CaLaTe2 in P4/mmm by r2SCAN+rVV10 → ρλ figure of merit along the worst transport axis 25.2 ×10⁻¹⁶ Ω m²
Ca4CrCo2C5 in C2/m by r2SCAN → mass density 3.34 g cm⁻³